Simulation summary

At the r2SCANh level, K2CdSiTe4 (No. 121) shows a computed smallest valence-to-conduction band separation at the same k-point of 1.99 eV, a computed electronic band gap E_g with SOC included of 1.77 eV, a crystallographic density D_x of 4.50 g/cm3 and a decomposition energy ΔE_d (compound minus competing phases) of -11 meV per atom.